Calculated properties

* Mg3PbF8 (Pm-3m): SevenNet-0 (machine-learned potential) unit-cell volume (Z = 1) 146.1 Å³
* Hg3AlTe3Br3 (R3): r²SCAN+rVV10 conventional cell volume (hexagonal axes) 983.1 Å³, number of atoms in the cell 30, volume per atom 32.77 Å³
* LiTlPo (R-3m): r²SCAN+rVV10 unit-cell volume (hexagonal axes) 577.4 Å³, number of formula units Z 6
* Fe4NiPd3 (C2/m): r2SCAN unit cell volume (Z = 2) 209.9 Å³
* Ca6MgCd3Ga2 (I4mm): HSE06 unit cell volume 666.4 Å³, number of formula units Z 2, volume per atom 27.77 Å³
* LaNiSbO6 (P312): r²SCAN+rVV10 cell volume 115.6 Å³, number of formula units Z 1, volume per atom 12.84 Å³
* PbGe2Se3 (Cmc21): r²SCAN+rVV10 cell volume 606.7 Å³, number of formula units Z 4
* cotunnite-type CaF2: PBE unit-cell volume (Z = 4) 155.2 Å³
* antifluorite Na2Te: PBEsol unit-cell volume 381.5 Å³, number of formula units Z 4
* TiVO4 (I-4m2): PBEsol volume of the unit cell (Z = 2) 132.3 Å³
* Zr2CTe (R3m): r2SCAN cell volume V (hexagonal axes) 218.4 Å³, number of atoms in the cell 12
* LiAg2NbSe3S (Cm): r2SCAN unit cell volume 467.4 Å³, number of atoms in the cell 16